Calculated properties

* cubic NaCl(100)/monoclinic ZrS3(001) heterointerface: r2SCAN+rVV10 with HSE06 band edges barrier height for holes going from NaCl to ZrS3 -0.959 eV, barrier height for electrons going from ZrS3 to NaCl 3.76 eV
* orthorhombic InS(100)/orthorhombic YF3(010) heterointerface: r2SCAN+rVV10 with HSE06 band edges barrier height for holes going from InS to YF3 3.54 eV, barrier height for electrons going from YF3 to InS -4.89 eV
* P-4m2 Ga2AsP(100) [zincblende (110)] on F-43m ZnSe(110): r2SCAN+rVV10 with HSE06 band edges (remark: not checked against measurements) barrier height for holes going from Ga2AsP to ZnSe 0.78 eV, barrier height for electrons going from ZnSe to Ga2AsP 0.20 eV
* Pnma CaZrO3(010) on P4/nmm SrTiN2(001): r2SCAN+rVV10 with HSE06 band edges barrier height for holes going from CaZrO3 to SrTiN2 -1.62 eV, barrier height for electrons going from SrTiN2 to CaZrO3 2.10 eV
* layered hexagonal MgMoN2(10-12)/cubic GaAs(110) heterointerface: r2SCAN+rVV10 with HSE06 band edges barrier height for holes going from MgMoN2 to GaAs 0.665 eV, barrier height for electrons going from GaAs to MgMoN2 0.639 eV
* Fm-3m RbCl(110) on F-43m InSb(110), fit 2: r2SCAN+rVV10 with HSE06 band edges barrier height for holes going from RbCl to InSb -3.93 eV, barrier height for electrons going from InSb to RbCl 2.27 eV
* cubic InP(110)/rhombohedral BaTiF6(01-12) heterointerface: r2SCAN+rVV10 with HSE06 band edges barrier height for holes going from InP to BaTiF6 5.31 eV, barrier height for electrons going from BaTiF6 to InP 0.0507 eV
* zircon-type ZrSiO4(100)/4H-CdBr2(0001) [4H polytype] heterointerface: r2SCAN+rVV10 with HSE06 band edges barrier height for holes going from ZrSiO4 to CdBr2 -1.01 eV, barrier height for electrons going from CdBr2 to ZrSiO4 1.59 eV
* Pnma CaSnO3(001) on Pm-3m BaSnO3(110): r2SCAN+rVV10 (remark: this method missed its lab check) barrier height for holes going from CaSnO3 to BaSnO3 -0.05 eV, barrier height for electrons going from BaSnO3 to CaSnO3 1.58 eV
* orthorhombic Cu2CdGeS4(110)/tetragonal AgAlSe2(103) heterointerface: r2SCAN+rVV10 with HSE06 band edges barrier height for holes going from Cu2CdGeS4 to AgAlSe2 0.72 eV, barrier height for electrons going from AgAlSe2 to Cu2CdGeS4 0.10 eV
* rhombohedral Ba2PCl(0001)/hexagonal MoTe2(0001) heterointerface: r2SCAN+rVV10 with HSE06 band edges barrier height for holes going from Ba2PCl to MoTe2 0.582 eV, barrier height for electrons going from MoTe2 to Ba2PCl 1.19 eV
* I-42d CuGaSe2(110) on P-4m2 Si3Ge(112) [diamond structure (110)]: r2SCAN+rVV10 with dielectric-dependent hybrid r2SCAN band edges (remark: not checked against measurements) barrier height for holes going from CuGaSe2 to Si3Ge -0.51 eV, barrier height for electrons going from Si3Ge to CuGaSe2 0.01 eV